BaNiO3 [Pm-3m] was studied in r2SCAN, for the best-conducting or the mean polarisation (remark: above a zero of ε1 at 3.05 eV that is too damped to count), where its energy of the first plasmon for the polarisation of highest conductivity or averaged over polarisations equals 4.80 eV.
gamma-MoC was studied in r2SCAN, for the best-conducting or the mean polarisation (remark: above a zero of ε1 at 0.84 eV that is too damped to count), where its energy of the first plasmon for the polarisation of highest conductivity or averaged over polarisations equals 14.92 eV.
Within r2SCAN, for the best-conducting or the mean polarisation, SrAlSi [P-6m2] (remark: above a zero of ε1 at 0.90 eV that is too damped to count) is found to have an energy of the first plasmon for the polarisation of highest conductivity or averaged over polarisations of 12.64 eV.